orthorhombic V-W-Rh compound V₅WRh₂ in Amm2 by DFT-r2SCAN -> ΔE_f -0.26 eV/atom
tetragonal strontium hydride chloride in P4/nmm, calculated at 600 K by DFT-r2SCAN -> median mean free path of heat-carrying phonons 5.4 nm, median group velocity of heat-carrying phonons 2.3 km/s, median lifetime of heat-carrying phonons 2.3 ps